Simulation summary

We ran r2SCAN meta-GGA on tetragonal HfCoAs (P4/nmm) and found that its atomic volume is 15.0 Å³/atom. When Pb2HfS4 (Pbam) is calculated with r2SCAN+rVV10 shifted to the HSE06 gap, the calculated E_onset − Eg is 0.19 eV, the E_onset (direct absorption, α = 10/μm) is 2.83 eV, the optical absorption coefficient for vertical transitions at a wavelength of 589 nm is 2.4 per μm and the η_max of an ideal 0.5 μm thick solar cell (direct transitions only) is 20.8 %. We ran r2SCAN meta-GGA on the (221) surface plane of cubic Ca₆Sn₂NH (Fm-3m) (remark: may be polar) and found that its specific surface energy is 0.90 J/m2. When rhombohedral SrS₂O₆ (R3) is calculated with r2SCAN meta-GGA, the powder SHG coefficient is 0.64 pm/V, the maximum second-order NLO coefficient d for co-polarized fundamental and SH waves is 0.90 pm/V and the Miller's ratio is 0.395 pm/V.